Computed values

Task: estimate the HSE result for an Ag interstitial (Ag(i)) in amorphous silicon-nitrogen-oxygen (36.4 at.% Si, 18.2 at.% N and 45.5 at.% O) (mean over sites) (remark: this method failed its lab check in oxides; a learned potential made the glass; HSE06 spreads holes too much in silica).
Answer: Anderson effective correlation energy U for the 0 charge state 0.38 eV